First-principles data

We ran GGA-PBEsol on Cs3RhF6 in R-3 and found that its cell volume V (hexagonal axes, 30 atoms) is 628.6 Å³.
When RuAl3 in Pmmn is calculated with PET-OMAD-S (machine-learned potential), the cell volume V is 120.0 Å³ and the number of formula units Z is 2.
We ran WC on ilmenite-type ZnSnO3 in R-3 and found that its cell volume V (hexagonal axes, 30 atoms) is 341.0 Å³ and its volume per atom is 11.37 Å³.
When copper indium ditelluride (CuInTe2) in R3m is calculated with MACE-MPA-0 (machine-learned potential), the cell volume V (hexagonal axes) is 374.0 Å³, the number of atoms in the cell is 12 and the volume per atom is 31.17 Å³.
When ScIn2Se4 in R-3m is calculated with r2SCAN meta-GGA, the cell volume V (hexagonal axes, Z = 3) is 590.9 Å³ and the volume per atom is 28.14 Å³.
When Ra2P2Se6 in P21/c is calculated with r²SCAN+rVV10, the cell volume V is 590.8 Å³, the number of formula units Z is 2 and the volume per atom is 29.54 Å³.
When MnFeB8 in P2/m is calculated with GGA-PBEsol, the cell volume V (10 atoms) is 70.69 Å³ and the volume per atom is 7.069 Å³.
We ran PBE+D3 on CNCl in Pmmn and found that its cell volume V (Z = 2) is 124.2 Å³.